{"compound": "In3GaB4As6Sb2", "space_group": "#1", "method": "DFT (r2SCAN)", "unit cell volume (16 atoms) [Å³]": 334.1}
{"compound": "pyrochlore cadmium pyroniobate", "method": "DFT-PBEsol", "volume of the unit cell (88 atoms) [Å³]": 1115}
{"compound": "HfFe2P2 (hafnium iron phosphide)", "space_group": "#139", "method": "DFT (r2SCAN)", "volume of the unit cell [Å³]": 124.0, "number of atoms in the cell": 10, "volume per atom [Å³]": 12.40}
{"compound": "HgNiSe2", "space_group": "C2/m", "method": "r2SCAN+rVV10", "unit cell volume (Z = 36) [Å³]": 3038}
{"compound": "La3VC3 (lanthanum vanadium carbide)", "space_group": "#63", "method": "DFT (r2SCAN)", "unit cell volume (Z = 4) [Å³]": 542.4, "volume per atom [Å³]": 19.37}
{"compound": "ZrF4 (zirconium tetrafluoride)", "space_group": "#68", "method": "r2SCAN+D3(BJ)-ATM", "volume of the unit cell (20 atoms) [Å³]": 244.3, "volume per atom [Å³]": 12.22}
{"compound": "TiSnTe2Se2", "space_group": "#5", "method": "DFT (LDA)", "unit cell volume [Å³]": 361.4, "number of atoms in the cell": 12}
{"compound": "intermetallic Cu6Zn3Ga", "space_group": "#11", "method": "DFT (r2SCAN)", "volume of the unit cell (Z = 2) [Å³]": 247.0, "volume per atom [Å³]": 12.35}
{"compound": "Fe2PdI8 (iron palladium iodide)", "space_group": "#12", "method": "r2SCAN+U+rVV10", "cell volume V (Z = 2) [Å³]": 845.7}
{"compound": "Pb5STe4", "space_group": "#160", "method": "DFT-PBEsol", "volume of the unit cell (hexagonal axes) [Å³]": 1234, "number of formula units Z": 3}
{"compound": "hcp iridium", "method": "DFT (r2SCAN)", "cell volume (2 atoms) [Å³]": 28.72}
{"compound": "intermetallic Ta2Tl", "space_group": "#139", "method": "MACE-MPA-0 (machine-learned potential)", "volume of the conventional unit cell [Å³]": 113.6, "number of atoms in the cell": 6}
{"compound": "intermetallic ScPtSn", "space_group": "#190", "method": "DFT-PBEsol", "unit cell volume (Z = 6) [Å³]": 342.7}
{"compound": "dolomite calcium magnesium carbonate", "space_group": "#148", "method": "revPBE", "conventional cell volume (hexagonal axes) [Å³]": 342.9, "number of atoms in the cell": 30, "volume per atom [Å³]": 11.43}
{"compound": "CsAgH2 (cesium silver hydride)", "space_group": "#71", "method": "DFT (r2SCAN)", "cell volume V [Å³]": 364.5, "number of formula units Z": 4}
{"compound": "LaSbAs2O8", "space_group": "#82", "method": "DFT-PBEsol", "cell volume [Å³]": 302.5, "number of atoms in the cell": 24, "volume per atom [Å³]": 12.60}